1. GaNiPt2 (P4/mmm, #123): optB88-vdW ΔH_f -0.4 eV atom⁻¹
2. Pd5TaZn4 (P4/mmm, #123): HSE06 ΔH_f -0.7 eV atom⁻¹
3. CoNi (Fd-3m, #227): r²SCAN ΔH_f 0.0 eV atom⁻¹
4. Ba3Mn2O9Sc (P6_3/mmc, #194): r²SCAN+U ΔH_f -2.8 eV atom⁻¹
5. In2S3Se3Y2 (Cm, #8): rVV10 ΔH_f -1.3 eV atom⁻¹
6. GeHg2Te4 (I-4, #82): r²SCAN+D4 ΔH_f -0.1 eV atom⁻¹
7. La (P4/mmm): r²SCAN+rVV10 ΔH_f 0.0 eV atom⁻¹
8. AlOZr3 (Cmcm, #63): r²SCAN ΔH_f -1.4 eV atom⁻¹
9. LiS8VW3 (P6_3/mmc, #194): r²SCAN ΔH_f -1.0 eV atom⁻¹
10. LaPt2CuZn (I-4m2): r²SCAN ΔH_f -0.8 eV atom⁻¹
11. La2Co2AlSi (P4mm): r²SCAN ΔH_f -0.5 eV atom⁻¹
12. B2In4P5Sb (P3m1, #156): rMS-RPBEl (remark: doubtful: it includes the strain energy of another functional's geometry) ΔH_f 0.2 eV atom⁻¹
13. C9H12LiNO3 (P-1, #2): r²SCAN+rVV10 ΔH_f -0.4 eV atom⁻¹
14. AlBrI2 (Cm): r²SCAN+D3(BJ) ΔH_f -1.1 eV atom⁻¹
15. Sr2SiS4 (P21/m): optB88-vdW ΔH_f -1.9 eV atom⁻¹
16. AuS5Y7 (Cmcm, #63): r²SCAN ΔH_f -1.9 eV atom⁻¹
17. CeGeNi (P6_3/mmc, #194): r²SCAN ΔH_f -0.7 eV atom⁻¹
18. K2Mg3P4Si (C222, #21): r²SCAN ΔH_f -0.7 eV atom⁻¹
19. PSc2Sn (R-3m, #166): LDA ΔH_f -1.2 eV atom⁻¹
20. YFe3 (R-3m): r²SCAN+D4 ΔH_f 0.0 eV atom⁻¹
21. Al24Pt9Sr4 (P-1, #2): r²SCAN ΔH_f -0.9 eV atom⁻¹
22. Nb3S5Te (P31m, #157): HSE06+D3(BJ) (remark: doubtful: it includes the strain energy of another functional's geometry) ΔH_f -1.1 eV atom⁻¹
23. Ag3As2 (P-3m1, #164): r²SCAN+rVV10 ΔH_f 0.3 eV atom⁻¹
24. Zr8Ag (I4/mmm): r²SCAN ΔH_f 0.1 eV atom⁻¹